Computed values

trigonal B2AlP2As in P3m1, No. 156 by DFT (PBE) → unit-cell volume (6 atoms) 92.17 Å³
monoclinic LuH2Se2Cl in P21/m, No. 11 by MACE-MPA-0 (machine-learned potential) → volume of the conventional unit cell 244.1 Å³, number of formula units Z 2
rhombohedral Ga4In3P6As in R3m, No. 160 by r2SCAN meta-GGA → unit cell volume (hexagonal axes) 962.5 Å³, number of formula units Z 3, volume per atom 22.92 Å³
zinc-blende GaN by PBE+D3(BJ)+SOC → unit cell volume (Z = 4) 93.11 Å³